Calculated properties

tetragonal U2Co2Al (P4/mbm), (110) face, outermost layer half a plane of U2Co2, subsurface Co / r2SCAN / outer atoms move out from slab middle (U) -0.27 Å / outer atoms move out from slab middle (Co) -0.08 Å
triclinic C6H24Ba2N2NiO24 (P-1) / r²SCAN+U+rVV10 / mean Bader basin volume (Ba) 23.3 Å³ / mean Bader basin volume (Ni) 8.7 Å³ / mean Bader basin volume (C) 6.3 Å³ / mean Bader basin volume (O) 16.0 Å³ / mean Bader basin volume (N) 6.0 Å³ / mean Bader basin volume (H) 2.5 Å³
trigonal Ba6P2S3 (P-3m1) / r²SCAN+rVV10 / energy of formation -1.84 eV/atom
orthorhombic MgPdPtAu (Pmmm) / r2SCAN / mean interband ε2 from 800 to 2500 nm 22
triclinic Bi2CoTe5 (P-1) / r²SCAN+rVV10 / density 7.37 g/cm³ / energy above competing phases 50 meV/atom / cohesive energy 3.01 eV/atom / states at Fermi level 0.27 per eV per atom
rhombohedral thallium monosulfide (R-3m) / r²SCAN+rVV10 / absorption of a small sphere in water (400 to 700 nm) 11 μm²/μm³ / absorption of a small sphere in water (700 to 1350 nm) 3.3 μm²/μm³
monoclinic Rh7Ir3 (C2/m), dilute solid solution of lead / r2SCAN / heat of solution of Pb 0.52 eV / heat of solution of Pb at saturation 0.82 eV / change of volume by one atom of Pb 7.4 Å³
orthorhombic Hf6Fe5Ir (Cmmm) / r2SCAN / energy of formation -0.31 eV/atom
melt-quenched amorphous O-Al-Hf (25 at.% Al and 12.5 at.% Hf, balance O), boron interstitial defect, averaged over sites / r2SCAN (remark: the same calculation in HSE06 failed its lab check; a learned potential made the glass) / transition level above valence band (+3/+2) 3.46 eV / transition level above valence band (+2/+1) 2.58 eV / transition level above valence band (+3/+1) 3.02 eV
monoclinic Ag2BiZnF8 (P2/m) / r2SCAN / electron mass (along b) 1.5 m_e / electron mass (at 2° from the normal to the ab plane) 6.4 m_e
tetragonal CaBe2N2 (I4/mcm) / r2SCAN / energy above hull 0.0 meV/atom / cohesive energy 5.13 eV/atom / density 2.73 g/cm³
hexagonal titanium(IV) sulfide (P6_3mc) / r²SCAN+rVV10 / energy above hull 6 meV/atom / cohesive energy 5.20 eV/atom / density 3.15 g/cm³; vs experimental value: TiS2 (P-3m1): cohesive energy = 4.94 eV per atom (heats of formation), density = 3.28 g/cm³
monoclinic B2S2O9 (C2) / r²SCAN and r²SCAN+rVV10 / highest polar longitudinal frequency 1456 cm-1
tetragonal MoIr3Al2 (P4/mmm) / r2SCAN / density of states within about 0.2 eV of the Fermi level 0.235 states/eV per atom / shear modulus (Hill average) 163.6 GPa / Young's modulus (Hill average) 410.8 GPa / elastic constant C11 519.8 GPa / elastic constant C12 138.5 GPa / elastic constant C13 194.6 GPa
Be12Au (I4/mmm), Ag substituting for Au, 1 in 4 / HSE06 / density of states within about 0.4 eV of the Fermi level 0.198 states/eV per atom
tetragonal Hf2ZrCu (P4/mmm) / r2SCAN / unscreened plasma energy of free electrons 3.20 eV / least unscreened plasma energy over polarisations 2.37 eV / lowest plasmon 16.78 eV / plasmonic quality −ε1/ε2 at 633 nm 0.18 / sunlight absorbed by an opaque piece 38 % / daylight through a 10 nm film 23 %
Ba4IrO6(O2) (P3121) / HSE06 / computed band gap 2.07 eV
rhombohedral BaCaS2 (R-3m), (0001) plane strained biaxially by -0.8% / WC / lowest optical phonon at the zone centre (negative if imaginary) 111.5 cm⁻¹
NiPdCuAu (I-4m2) / r2SCAN / volume 13.7 Å³/atom
tetragonal BaSrZrS4 (I4mm) / r2SCAN / hole mass (harmonic mean over directions) 0.875 m_e
monoclinic PaPuZr2N4 (P2/m) / r2SCAN / volume 13.5 Å³/atom
monoclinic Cs3RbPb4Br12 (Pm) / MACE-MPA-0 (machine-learned potential) / transverse speed of sound in a polycrystal 1.069 km/s / elastic Debye temperature 103.7 K
orthorhombic LuPdGa (Pnma) / r2SCAN / states at the Fermi level per eV per atom of its element (Lu 5d) 0.57 / states at the Fermi level per eV per atom of its element (Lu 4f) 0.003 / states at the Fermi level per eV per atom of its element (Pd 4d) 0.19 / states at the Fermi level per eV per atom of its element (Ga 4s) 0.041 / states at the Fermi level per eV per atom of its element (Ga 4p) 0.57
monoclinic KHPo (Pm) / HSE06 / computed band gap 0.00 eV
monoclinic Mg5CdS6 (C2/m) / r2SCAN / energy above hull 26 meV/atom / cohesive energy 3.79 eV/atom / density 3.26 g/cm³
rhombohedral CsPuS2 (R-3m) / r²SCAN+rVV10 / electron density of states mass 11 m_e / effective density of conduction states at 300 K 8.9e+20 per cm³ / distance to the next conduction band of its spin 0.05 eV / distance to the conduction bottom of the other spin 0.61 eV / hole mass 0.72 m_e / hole density of states mass 0.64 m_e
Ba2AuSn (P4/mmm) / r2SCAN (remark: metallic, and in good metals electrons carry most of the heat) / bulk over shear modulus 1.90 / longitudinal sound speed 2.78 km/s / transverse sound speed 1.54 km/s / mean sound speed 1.72 km/s / Debye temperature 157 K / minimum lattice thermal conductivity 0.31 W/(m K)
Nb2Se9 (P-1), Sb on Se's site, site 2i at 0.08 0.84 0.17 / HSE06 / transition level above valence band (0/-1) 0.63 eV / transition level below conduction band (0/-1) 0.85 eV
CsNa3Li12Ge4O16 (I4/m), at 300 K / r2SCAN / lattice thermal conductivity within one 100 nm grain (a) 1.1 W/(m K) / lattice thermal conductivity within one 100 nm grain (b) 1.1 W/(m K) / lattice thermal conductivity within one 100 nm grain (c) 1.5 W/(m K)
monoclinic BiMnFeCmO6 (P2_1) / r²SCAN+U / sizes of spin moments (with spin-orbit coupling, Mn) 2.77 μB / sizes of spin moments (with spin-orbit coupling, Fe) 3.38 μB / sizes of spin moments (with spin-orbit coupling, Cm) 6.19 μB / net spin moment (with spin-orbit coupling) 0.16 μB per formula unit
β-gallium(III) oxide (C2/m), (001) plane strained biaxially by -1% / HSE06 / computed smallest direct gap 4.354 eV; vs experimental value: unstrained Ga2O3 (β, C2/m): smallest direct gap = 4.9 eV (ARPES)
double perovskite La2MgGeO6 / r2SCAN / highest polar longitudinal frequency 692 cm-1